DFT results

Crystal; Symmetry; Theory; Volume of the conventional unit cell (hexagonal axes) [Å³]; Number of atoms in the cell; Volume per atom [Å³]
AlCoSr2; No. 160; GGA-PBEsol; 367.2; 12; 30.60